Calculated properties

Within DFT (r2SCAN), AlBa2F11Sn2 [P3_2] is found to have an E_form of -3.43 eV per atom. Within DFT (LDA), Al2InN5Sc2 [C2/m] is found to have an E_form of -1.51 eV per atom. Bi3FeMo2O12 [C2/c] was studied in r2SCAN0, where its E_form equals -1.75 eV per atom. Within r2SCAN+U, Ag5Cl12Cr2 [C2/m] is found to have an E_form of -0.92 eV per atom. Ti3NbNiCu3 [Pmm2] was studied in DFT-PBEsol, where its E_form equals -0.15 eV per atom. Within r2SCAN+rVV10, C20H12N4S4 [P-1] is found to have an E_form of 0.11 eV per atom. Within r2SCAN+rVV10, Se10VW4 [R3m] is found to have an E_form of -0.66 eV per atom. AlF6O6P3 [R-3] (spin-paired calculation) was studied in r2SCAN+rVV10, where its E_form equals -2.83 eV per atom. Within BEEF-vdW, Mg3S4Sr [Cmmm] is found to have an E_form of -1.63 eV per atom. Within hybrid DFT (HSE06), Mg4Sr3Y [P4/mmm] is found to have an E_form of -0.05 eV per atom. Ca3Zn2Ge3 [Cmcm] was studied in DFT (r2SCAN), where its E_form equals -0.61 eV per atom. Within DFT (r2SCAN), La10In3Sb3 [P-62m] is found to have an E_form of -0.84 eV per atom. Within DFT (LDA), CGe3HfSi2Sn [Cm] (remark: doubtful: it includes the strain energy of another functional's geometry) is found to have an E_form of 0.23 eV per atom. Ca4LaSe5 [I4/mmm] was studied in DFT (r2SCAN), where its E_form equals -2.29 eV per atom. Within DFT (r2SCAN), Ru3Be17 [Im-3] is found to have an E_form of -0.29 eV per atom. CrF6Sr [R-3m] was studied in rSCAN (remark: doubtful: it includes the strain energy of another functional's geometry), where its E_form equals -3.33 eV per atom. Y3ScC2S2 [P3m1] was studied in DFT (r2SCAN), where its E_form equals -1.49 eV per atom. C2N3Ti2W3 [P-6m2] was studied in DFT (LDA), where its E_form equals -0.80 eV per atom. Within DFT (r2SCAN), Mg2Ti [P-3m1] is found to have an E_form of 0.06 eV per atom. Within DFT (r2SCAN), AlBa4Ga3Mg4 [I4mm] is found to have an E_form of -0.33 eV per atom. Ba3InO9Pu2 [P-3m1] was studied in DFT (r2SCAN), where its E_form equals -3.00 eV per atom. Within DFT (r2SCAN), PSb2Zr6 [P-62m] is found to have an E_form of -0.91 eV per atom. Within r2SCAN+rVV10, Hf2S5 [P2_1/m] is found to have an E_form of -1.56 eV per atom. B3CsS5 [P1] was studied in DFT-PBEsol, where its E_form equals -0.67 eV per atom.